First-principles data

Al2 Cu1 Ni1 (P4/mmm) by PET-OMat-S (machine-learned potential) → volume of the unit cell (Z = 1) 50.29 Å³
1T-HfSe2 (P-3m1) by optB88-vdW → volume of the unit cell 77.18 Å³, number of formula units Z 1
Br1 F2 I3 Rb2 (I4mm) by HSE06 hybrid DFT → volume of the unit cell (Z = 2) 571.2 Å³
Hg1 Ni2 Pb1 (P-6m2) by GGA-PBE → volume of the unit cell (12 atoms) 221.5 Å³, volume per atom 18.46 Å³